Computed values

orthorhombic Ce1 Cs1 S4 Si1(010) surface (Pnma), top layer a half layer of S, then CsCeSiS2 by r2SCAN+rVV10 => ionisation energy of the slab (vacuum level minus highest occupied level) 4.36 eV, direction-averaged surface stress (tensile positive) -0.2 N/m